Computed values

Crystal, Symmetry, Theory, Remark, Highest zone-center phonon frequency [cm⁻¹]
gallium niobate, F-43m, r²SCAN, without LO-TO splitting, 1034